tantalum ruthenium silicide (TaRuSi) in #63, using the TaCoSi cell parameters; HSE; calculated energy gap 0.00 eV; vs experimental value: unstrained TaRuSi (oI36, Ima2): band gap = 0 eV (a metal, no gap)
NbMo3S2Se6 in #187, I at the Se position (site 3 of 3), 1 out of 18; r²SCAN+D3(BJ); electronic density of states near the Fermi level (within about 0.4 eV) 0.339 states/eV per atom
zinc-blende ZnSe, Hf at the Zn position; HSE (remark: further charges may be stable); PL FWHM (300 K, hole capture, initial charge +1) 0.32 eV
orthorhombic ScGe2 (021)/trigonal MgI2 (01-11); r²SCAN+rVV10 (remark: this method failed a lab check: work of separation); interface separation energy 0.44 J/m^2